Computed values

[r2SCAN] CrB-type scandium monosilicide: conventional cell volume (Z = 4) = 144.6 Å³
[r2SCAN] Al2Pd8Si (space group C2/m): conventional cell volume (Z = 2) = 325.2 Å³
[PET-OMat (a learned potential that was trained on PBE), at its own relaxed structure and not DFT's] B1 caesium fluoride: conventional cell volume (8 atoms) = 228.9 Å³
[r²SCAN+SOC] Ti3Sn (space group Pm-3m): conventional cell volume (Z = 1) = 71.70 Å³